First-principles data

crystal	symmetry	method	result
Y2ZnSe (yttrium zinc selenide)	Cmcm	r2SCAN	electrons per atom (filled shells, Y 4d) 2.3; band centre from the Fermi level (filled shells, Y 4d) -2.31 eV; electrons per atom (filled shells, Zn 3d) 9.9; band centre from the Fermi level (filled shells, Zn 3d) -7.16 eV; electrons per atom (filled shells, Se 4p) 4.6; band centre from the Fermi level (filled shells, Se 4p) -4.86 eV
AgPSe4	C2/c	r2SCAN+rVV10	electrons per atom (filled shells, Ag 4d) 9.8; band centre from the valence band top (filled shells, Ag 4d) -3.76 eV; electrons per atom (filled shells, P 3p) 3.0; electrons per atom (filled shells, Se 4p) 4.3; band centre from the valence band top (filled shells, Se 4p) -3.35 eV
K3CdNi2F9 (potassium cadmium nickel fluoride)	P-3m1	r2SCAN+U	electrons per atom (filled shells, K 3p) 6.0; band centre from the valence band top (filled shells, K 3p) -10.75 eV; electrons per atom (filled shells, Cd 4d) 9.9; band centre from the valence band top (filled shells, Cd 4d) -5.41 eV; electrons per atom (filled shells, Ni 3d) 8.1; band centre from the valence band top (filled shells, Ni 3d) -1.34 eV
YMg7	P-6m2	r2SCAN	electrons per atom (filled shells, Y 4d) 3.0; band centre from the Fermi level (filled shells, Y 4d) -1.29 eV
Cd2Ge7O16	P-4b2	r2SCAN	electrons per atom (filled shells, Cd 4d) 9.9; band centre from the valence band top (filled shells, Cd 4d) -5.85 eV; electrons per atom (filled shells, Ge 4s) 0.6; band centre from the valence band top (filled shells, Ge 4s) -7.42 eV; electrons per atom (filled shells, Ge 4p) 1.0; band centre from the valence band top (filled shells, Ge 4p) -4.23 eV
C3H5CuIN3S	P2_1/c	r2SCAN+rVV10	electrons per atom (filled shells, H 1s) 0.6; band centre from the valence band top (filled shells, H 1s) -7.37 eV; electrons per atom (filled shells, S 3p) 4.4; band centre from the valence band top (filled shells, S 3p) -3.71 eV; electrons per atom (filled shells, I 5p) 5.6; band centre from the valence band top (filled shells, I 5p) -2.36 eV
K2Co(CO3)2·4H2O	P2_1/c	r2SCAN+U+rVV10	electrons per atom (filled shells, C 2p) 1.4; band centre from the valence band top (filled shells, C 2p) -6.08 eV; electrons per atom (filled shells, O 2p) 4.9; band centre from the valence band top (filled shells, O 2p) -3.89 eV
LaAuZnIn intermetallic	F-43m	r2SCAN	electrons per atom (filled shells, Zn 3d) 9.9; band centre from the Fermi level (filled shells, Zn 3d) -7.65 eV; electrons per atom (filled shells, In 5s) 1.3; band centre from the Fermi level (filled shells, In 5s) -5.70 eV; electrons per atom (filled shells, In 5p) 2.5; band centre from the Fermi level (filled shells, In 5p) -2.59 eV